- ZrAgAl [Cmcm]: DFT (PBEsol) cell volume 215.5 Å³, number of atoms in the cell 12, volume per atom 17.96 Å³
- ZrO2 (zirconium dioxide) [P42/nmc]: PET-OMAD-S (machine-learned potential) cell volume 66.50 Å³, number of formula units Z 2, volume per atom 11.08 Å³
- RuIr3 [Cmmm]: DFT (PBEsol) cell volume (Z = 2) 110.9 Å³
- rhombohedral BTO: r²SCAN+D3(BJ)-ATM cell volume (hexagonal axes) 193.5 Å³, number of atoms in the cell 15, volume per atom 12.90 Å³
- MnAsS4 [C2/m]: r²SCAN+rVV10 cell volume (12 atoms) 230.9 Å³, volume per atom 19.24 Å³
- TiCrAlC [P3m1]: SevenNet-l3i5 (machine-learned potential) cell volume 200.0 Å³, number of atoms in the cell 16
- Ir2Zn5Ga [Immm]: DFT (r2SCAN) cell volume (16 atoms) 249.1 Å³
- Rb3Np2O5F2 [Cmmm]: r²SCAN+U cell volume (Z = 4) 879.8 Å³
- SrCdSn [P63mc]: WC cell volume (6 atoms) 166.7 Å³, volume per atom 27.78 Å³
- AgPt2Cu [Pmmm]: SevenNet-0 (machine-learned potential) cell volume 61.83 Å³, number of formula units Z 1
- NaMg2GaS4 [I-42m]: DFT (r2SCAN) cell volume (Z = 2) 365.3 Å³
- YScTa2Ir4SbP3 [Pm]: DFT (PBEsol) cell volume 219.9 Å³, number of formula units Z 1